Computed values

Calculations on parascandolaite (potassium magnesium fluoride) (at 600 K) with r2SCAN meta-GGA yield a 50% thermal conductivity accumulation frequency at 100 nm grain size of 165 cm^-1 and a 90% thermal conductivity accumulation frequency at 100 nm grain size of 347 cm^-1.
Calculations on KAgTe (space group P6₃/mmc) (at 300 K) with r2SCAN+rVV10 yield a 50% thermal conductivity accumulation frequency at 100 nm grain size of 37 cm^-1 and a 90% thermal conductivity accumulation frequency at 100 nm grain size of 83 cm^-1.
Calculations on TlBS₃ (space group P2₁/c) (at 300 K) with r2SCAN meta-GGA yield a 50% thermal conductivity accumulation frequency at 100 nm grain size of 187 cm^-1 and a 90% thermal conductivity accumulation frequency at 100 nm grain size of 274 cm^-1.
Calculations on Rb₂NaGaF₆ (space group Fm3̄m) (at 300 K) with r2SCAN meta-GGA yield a 50% thermal conductivity accumulation frequency at 100 nm grain size of 54 cm^-1 and a 90% thermal conductivity accumulation frequency at 100 nm grain size of 125 cm^-1.
With r2SCAN meta-GGA, we obtain for anduoite (ruthenium diarsenide) (at 300 K) a 50% thermal conductivity accumulation frequency at 100 nm grain size of 148 cm^-1 and a 90% thermal conductivity accumulation frequency at 100 nm grain size of 219 cm^-1.
Calculations on Ag2Mn(BO3)2 (space group R-3) (at 600 K) with r2SCAN+U yield a 50% thermal conductivity accumulation frequency at 100 nm grain size of 87 cm^-1 and a 90% thermal conductivity accumulation frequency at 100 nm grain size of 420 cm^-1.
With r2SCAN meta-GGA, we obtain for Lu₃(SeO₃)₄F (space group P6₃) (at 600 K) a 50% thermal conductivity accumulation frequency at 100 nm grain size of 41 cm^-1 and a 90% thermal conductivity accumulation frequency at 100 nm grain size of 152 cm^-1.
Calculations on Ca2ZnN2 (space group I4/mmm) (at 600 K) with r2SCAN meta-GGA yield a 50% thermal conductivity accumulation frequency at 100 nm grain size of 124 cm^-1 and a 90% thermal conductivity accumulation frequency at 100 nm grain size of 285 cm^-1.
With r2SCAN+U, we obtain for Sr4MnTiO8 (space group Cmmm) (at 300 K) a 50% thermal conductivity accumulation frequency at 100 nm grain size of 101 cm^-1 and a 90% thermal conductivity accumulation frequency at 100 nm grain size of 372 cm^-1.
Calculations on SrMn₂P₂ (space group I4/mmm) (at 600 K) with r2SCAN meta-GGA yield a 50% thermal conductivity accumulation frequency at 100 nm grain size of 77 cm^-1 and a 90% thermal conductivity accumulation frequency at 100 nm grain size of 172 cm^-1.
With r2SCAN meta-GGA, we obtain for GdZnPO (space group R3̄m) (at 600 K) a 50% thermal conductivity accumulation frequency at 100 nm grain size of 72 cm^-1 and a 90% thermal conductivity accumulation frequency at 100 nm grain size of 133 cm^-1.
With r2SCAN meta-GGA, we obtain for Gd2Be2GeO7 (space group P-421m) (at 300 K) a 50% thermal conductivity accumulation frequency at 100 nm grain size of 70 cm^-1 and a 90% thermal conductivity accumulation frequency at 100 nm grain size of 279 cm^-1.
Calculations on Ho₂CdS₄ spinel (at 300 K) with r2SCAN+rVV10 yield a 50% thermal conductivity accumulation frequency at 100 nm grain size of 46 cm^-1 and a 90% thermal conductivity accumulation frequency at 100 nm grain size of 120 cm^-1.
With r2SCAN+rVV10, we obtain for BaSrMgP₂ (space group Cmc2₁) (at 600 K) a 50% thermal conductivity accumulation frequency at 100 nm grain size of 51 cm^-1 and a 90% thermal conductivity accumulation frequency at 100 nm grain size of 192 cm^-1.
Calculations on BaCaGe (space group Pnma) (at 300 K) with r2SCAN meta-GGA yield a 50% thermal conductivity accumulation frequency at 100 nm grain size of 38 cm^-1 and a 90% thermal conductivity accumulation frequency at 100 nm grain size of 104 cm^-1.
Calculations on Cd₄TeS₃ (space group R3m) (at 300 K) with r2SCAN+rVV10 yield a 50% thermal conductivity accumulation frequency at 100 nm grain size of 46 cm^-1 and a 90% thermal conductivity accumulation frequency at 100 nm grain size of 103 cm^-1.